First-principles data

Calculations on LiBaAgSiS₄ (I4̄, No. 82) with DFT-r2SCAN yield a conventional cell volume (16 atoms) of 359.5 Å³. Calculations on Ge4F4I3Br (Cm) with DFT (LDA) yield a conventional cell volume of 504.8 Å³ and a number of atoms in the cell of 24. With r²SCAN+D3(BJ), we obtain for MgOCl (C2/m, No. 12) a conventional cell volume of 184.7 Å³ and a number of atoms in the cell of 12. Calculations on Sc₃RhAl₃Si₂ (P6̄2m, No. 189) with vdW-DF2 yield a conventional cell volume of 160.0 Å³ and a number of formula units Z of 1. Calculations on ZrTi2Se6 (P-3m1) with HSE06+D3(BJ) yield a conventional cell volume of 192.5 Å³ and a number of formula units Z of 1. Calculations on Ni₃B (trinickel boride) (I4̄, No. 82) with DFT-PBEsol yield a conventional cell volume (Z = 8) of 287.9 Å³. With r²SCAN+D3(BJ), we obtain for WV₂S₂Se₄ (Cm, No. 8) a conventional cell volume of 347.7 Å³ and a number of formula units Z of 2. With DFT-r2SCAN, we obtain for Ba₃Lu₄(PO₄)₆ (P2₁, No. 4) a conventional cell volume (74 atoms) of 1082 Å³.